InAl₂P₂As (space group #119)
functional: PET-OMAD-S (machine-learned potential)
shear modulus (Hill average): 34.47 GPa
Young's modulus (Hill average): 89.09 GPa
elastic constant C11: 127.4 GPa
elastic constant C12: 32.08 GPa
elastic constant C13: 55.60 GPa
elastic constant C33: 101.4 GPa

MgSn₂ZnTe₄ (space group #10)
functional: BEEF-vdW
shear modulus (Hill average): 18.69 GPa
Young's modulus (Hill average): 48.43 GPa
Poisson's ratio (Hill average): 0.296
longitudinal speed of sound in a polycrystal: 3.340 km/s
transverse speed of sound in a polycrystal: 1.799 km/s
elastic Debye temperature: 192.2 K

K₂ZrF₆ (space group #189), using the K₂UF₆ cell parameters
functional: PBEsol
shear modulus (Hill average): 17.03 GPa
Young's modulus (Hill average): 43.07 GPa
elastic constant C11: 59.70 GPa
elastic constant C12: 26.72 GPa
elastic constant C13: 4.62 GPa

GaAl₂AsBi₂ (space group #156)
functional: PBEsol
shear modulus (Hill average): 24.63 GPa
Young's modulus (Hill average): 63.24 GPa
elastic constant C11: 83.46 GPa
elastic constant C12: 35.16 GPa
elastic constant C13: 24.53 GPa
elastic constant C33: 104.2 GPa

HfZrRh₂Pd₂Ag₂ (space group #47), 1/1 SL
functional: PET-OMAD-S (machine-learned potential)
shear modulus (Hill average): 80.00 GPa
Young's modulus (Hill average): 208.4 GPa
Poisson's ratio (Hill average): 0.303
longitudinal speed of sound in a polycrystal: 4.875 km/s
transverse speed of sound in a polycrystal: 2.594 km/s
elastic Debye temperature: 344.0 K

Be₂RuH₆ (space group #225)
functional: PET-OMAD-S (machine-learned potential)
shear modulus (Hill average): 45.33 GPa
Young's modulus (Hill average): 119.6 GPa
elastic constant C11: 164.6 GPa
elastic constant C12: 83.57 GPa
elastic constant C44: 48.84 GPa
Poisson's ratio (Hill average): 0.320

MgYCuP₂ (space group #156)
functional: PET-OMAD-S (machine-learned potential)
shear modulus (Hill average): 44.70 GPa
Young's modulus (Hill average): 113.1 GPa
elastic constant C11: 165.5 GPa
elastic constant C12: 52.16 GPa
elastic constant C13: 52.66 GPa
elastic constant C33: 97.35 GPa

BaCe₂O₄ (space group #63)
functional: MACE-MPA-0 (machine-learned potential)
shear modulus (Hill average): 40.22 GPa
Young's modulus (Hill average): 104.9 GPa
Poisson's ratio (Hill average): 0.304
longitudinal speed of sound in a polycrystal: 4.681 km/s
transverse speed of sound in a polycrystal: 2.484 km/s
elastic Debye temperature: 318.2 K

Cr₃As₂O₈ (space group #2)
functional: MACE-MPA-0 (machine-learned potential)
remark: not the ground state
shear modulus (Hill average): 32.31 GPa
Young's modulus (Hill average): 81.97 GPa
Poisson's ratio (Hill average): 0.268
longitudinal speed of sound in a polycrystal: 5.035 km/s
transverse speed of sound in a polycrystal: 2.833 km/s
elastic Debye temperature: 391.6 K

MnNi₂Zn₄ (space group #166)
functional: MACE-MPA-0 (machine-learned potential)
shear modulus (Hill average): 40.76 GPa
Young's modulus (Hill average): 106.5 GPa
elastic constant C11: 207.6 GPa
elastic constant C12: 98.32 GPa
elastic constant C13: 31.72 GPa
elastic constant C33: 130.9 GPa

Mn₄Fe₃Ni (space group #139)
functional: PBEsol
shear modulus (Hill average): 93.28 GPa
Young's modulus (Hill average): 243.7 GPa
elastic constant C11: 379.7 GPa
elastic constant C12: 65.88 GPa
elastic constant C13: 181.4 GPa
elastic constant C33: 268.0 GPa

CsLi2TeI (space group I4mm)
functional: PBEsol
shear modulus (Hill average): 9.00 GPa
Young's modulus (Hill average): 22.39 GPa
elastic constant C11: 32.03 GPa
elastic constant C12: 5.30 GPa
elastic constant C13: 9.27 GPa

In₃AlAsSb₃ (space group #6)
functional: MACE-MPA-0 (machine-learned potential)
shear modulus (Hill average): 18.93 GPa
Young's modulus (Hill average): 49.79 GPa
Poisson's ratio (Hill average): 0.315
Vickers hardness (empirical estimate): 2.859 GPa
longitudinal speed of sound in a polycrystal: 3.694 km/s
transverse speed of sound in a polycrystal: 1.920 km/s

Ta₂Ti₃CN₄ (space group #187)
functional: PET-OMat-S (machine-learned potential)
shear modulus (Hill average): 169.0 GPa
Young's modulus (Hill average): 419.9 GPa
elastic constant C11: 510.5 GPa
elastic constant C12: 133.7 GPa
elastic constant C13: 121.6 GPa
elastic constant C33: 689.5 GPa

Sr2LaTaO6 (space group R-3), on the lattice of Ba2LaTaO6
functional: PBEsol
shear modulus (Hill average): 51.64 GPa
Young's modulus (Hill average): 132.1 GPa
elastic constant C11: 186.8 GPa
elastic constant C12: 77.21 GPa
elastic constant C13: 50.91 GPa

B₃P₂Sb (space group #156)
functional: PBEsol
shear modulus (Hill average): 112.7 GPa
Young's modulus (Hill average): 266.3 GPa
elastic constant C11: 291.4 GPa
elastic constant C12: 69.37 GPa
elastic constant C13: 46.60 GPa
elastic constant C33: 347.0 GPa

GaB2P3 (space group P3m1)
functional: PBEsol
shear modulus (Hill average): 84.68 GPa
Young's modulus (Hill average): 206.7 GPa
elastic constant C11: 225.1 GPa
elastic constant C12: 55.48 GPa
elastic constant C13: 62.27 GPa
elastic constant C33: 312.3 GPa

chalcopyrite CuBSe₂ (space group #122)
functional: PBEsol
shear modulus (Hill average): 52.43 GPa
Young's modulus (Hill average): 134.1 GPa
elastic constant C11: 152.6 GPa
elastic constant C12: 77.47 GPa
elastic constant C13: 78.01 GPa
elastic constant C33: 139.4 GPa

MgPtAu₆ (space group #139)
functional: MACE-MPA-0 (machine-learned potential)
shear modulus (Hill average): 28.56 GPa
Young's modulus (Hill average): 79.84 GPa
elastic constant C11: 158.2 GPa
elastic constant C12: 117.9 GPa
elastic constant C13: 116.3 GPa
elastic constant C33: 153.2 GPa

Sr₂In₃Sn (space group #8)
functional: PET-OMAD-S (machine-learned potential)
shear modulus (Hill average): 16.63 GPa
Young's modulus (Hill average): 43.23 GPa
Poisson's ratio (Hill average): 0.299
longitudinal speed of sound in a polycrystal: 3.096 km/s
transverse speed of sound in a polycrystal: 1.656 km/s
elastic Debye temperature: 179.0 K

In₄PAs₃ (space group #121)
functional: LDA
shear modulus (Hill average): 29.30 GPa
Young's modulus (Hill average): 76.13 GPa
elastic constant C11: 88.41 GPa
elastic constant C12: 50.47 GPa
elastic constant C13: 50.54 GPa
elastic constant C33: 88.36 GPa

Ta₂WB₄ (space group #71)
functional: SevenNet-l3i5 (machine-learned potential)
shear modulus (Hill average): 88.96 GPa
Young's modulus (Hill average): 242.4 GPa
Poisson's ratio (Hill average): 0.362
longitudinal speed of sound in a polycrystal: 5.495 km/s
transverse speed of sound in a polycrystal: 2.553 km/s
elastic Debye temperature: 394.2 K

BaInO₆I (space group #149)
functional: PET-MAD-S 1.6 (machine-learned potential)
shear modulus (Hill average): 34.67 GPa
Young's modulus (Hill average): 91.55 GPa
elastic constant C11: 173.3 GPa
elastic constant C12: 94.34 GPa
elastic constant C13: 48.00 GPa
elastic constant C33: 94.91 GPa

TaTiNbMo₃ (space group #11)
functional: PET-MAD-S 1.6 (machine-learned potential)
shear modulus (Hill average): 64.51 GPa
Young's modulus (Hill average): 169.7 GPa
highest zone-centre vibration of the computed cell: 250.3 cm⁻¹
energy relative to the P2/m order: -1.149 meV/atom
Poisson's ratio (Hill average): 0.316
longitudinal speed of sound in a polycrystal: 4.860 km/s